Calculated properties

With r²SCAN+rVV10, we obtain for lithium neptunium selenide (Li$_{4}$Np$_{3}$Se$_{8}$) [R$\bar{3}$m, no. 166] a Np-projected spin moment magnitude from a calculation with spin-orbit coupling of 2.86 μB.